Q: What does HSE06 + SOC give for hole transport in rhombohedral Mg4Te3Se (space group R3m)?
A: The highest power factor over relaxation time (300 K) is 4.0 ×10¹⁰ W/(m K² s), the highest power factor over relaxation time (600 K) is 14 ×10¹⁰ W/(m K² s) and the highest power factor over relaxation time (900 K) is 26 ×10¹⁰ W/(m K² s).

Q: What does r2SCAN give for orthorhombic Y3InO6 (space group Cmc21)?
A: The electron Frohlich coupling is 1.91, the electron polaron binding is 122 meV, the electron polaron mass is 0.71 m_e, the hole Frohlich coupling is 5.36 and the mean longitudinal polar phonon is 62 meV.